Computed values

Li2SnF4 (C2/m) (temperature: 300) was studied in PET-MAD, anharmonic (SCPH), at 300 K (on a structure that the potential relaxed and DFT didn't), where its volume at 300 K from SCPH with a machine-learned potential equals 12.80 Å³/atom and its vibrational entropy at 300 K by SCPH in a learned potential equals 171.5 J/(mol K).

tetragonal LaZn$_2$Ga$_2$ (I4/mmm, No. 139) (temperature: 300) was studied in PET-MAD, anharmonic (SCPH), at 300 K, on a structure that the potential relaxed and DFT didn't, where its volume at 300 K from SCPH with a machine-learned potential equals 19.58 Å³/atom and its vibrational entropy at 300 K by SCPH in a learned potential equals 200.0 J/(mol K).